1. C6H3Cl3O in P21/c: r2SCAN+rVV10 enthalpy of formation -0.24 eV/atom
2. VWRh6 in P4/mmm: DFT-PBEsol enthalpy of formation -0.33 eV/atom
3. BaHg in Pm-3m: DFT-r2SCAN enthalpy of formation -0.59 eV/atom
4. cubic LiRhIn2 in Fm-3m: DFT-PBEsol enthalpy of formation -0.44 eV/atom
5. rhombohedral Na2Li2CaBi2 in R-3m: DFT-HSE06 enthalpy of formation -0.68 eV/atom
6. monoclinic CaPbInCl5 in C2/c: r2SCAN+rVV10 enthalpy of formation -1.76 eV/atom
7. Sr3Pd2Bi3 in Cmcm: r2SCAN+rVV10 enthalpy of formation -0.87 eV/atom
8. RaLa3Sc4O11(OH) in Pm: DFT-r2SCAN enthalpy of formation -3.50 eV/atom
9. orthorhombic TiCoCu in Cmcm: DFT-r2SCAN enthalpy of formation -0.11 eV/atom
10. monoclinic Ca4Ti4O11 in Pm: r2SCAN+U enthalpy of formation -3.30 eV/atom
11. tetragonal La2AuZn4Al3 in P-4m2: DFT-r2SCAN enthalpy of formation -0.50 eV/atom
12. tetragonal HfAgGe2 in P4/nmm: LAK enthalpy of formation -0.14 eV/atom